TiNbS4 [P2/m] was studied in r2SCAN, for the best-conducting or the mean polarisation, where its photon energy at which transitions between bands give an ε2 of 1 for the best-conducting or the mean polarisation equals 0.53 eV.

Within r2SCAN+rVV10, for the best-conducting or the mean polarisation, CaSiBr [P-3m1] is found to have a photon energy at which transitions between bands give an ε2 of 1 for the best-conducting or the mean polarisation of 1.29 eV.

Y2PCl2 [R-3m] was studied in r2SCAN+rVV10, for the best-conducting or the mean polarisation, where its photon energy at which transitions between bands give an ε2 of 1 for the best-conducting or the mean polarisation equals 2.23 eV and its energy of the lowest plasmon for the best-conducting or the mean polarisation equals 1.78 eV.

Within r2SCAN, for the best-conducting or the mean polarisation, Li2Sb [P-62c] is found to have a photon energy at which transitions between bands give an ε2 of 1 for the best-conducting or the mean polarisation of 0.46 eV.

Within r2SCAN, for the best-conducting or the mean polarisation, AgPt3O6 [Cmmm] is found to have a photon energy at which transitions between bands give an ε2 of 1 for the best-conducting or the mean polarisation of 0.45 eV.

ArZrCl3 [P63/mmc] was studied in r2SCAN+rVV10, for the best-conducting or the mean polarisation, where its photon energy at which transitions between bands give an ε2 of 1 for the best-conducting or the mean polarisation equals 0.37 eV and its energy of the lowest plasmon for the best-conducting or the mean polarisation equals 2.26 eV.

Within r2SCAN+rVV10, for the best-conducting or the mean polarisation, RbTh2Se6 [Immm] is found to have a photon energy at which transitions between bands give an ε2 of 1 for the best-conducting or the mean polarisation of 1.53 eV and an energy of the lowest plasmon for the best-conducting or the mean polarisation of 14.02 eV.